Simulation summary

| Formula | Symmetry | Method | Real part of the dielectric function at 633 nm | Dielectric loss factor ε″ at 633 nm wavelength |
|---|---|---|---|---|
| rhombohedral intermetallic BaCaRhGa | R3m, #160 | r2SCAN+rVV10 | -5.5 | 11 |